{"formula": "Cs2 Hg1 Si1 Te4", "sg": "I-42m, #121", "xc": "r2SCAN+rVV10", "volume of the conventional unit cell (16 atoms) [Å³]": 600.0}
{"formula": "C1 Ce3 Sn1", "sg": "Pm-3m, #221", "xc": "r2SCAN+rVV10", "unit cell volume [Å³]": 123.8, "number of formula units Z": 1}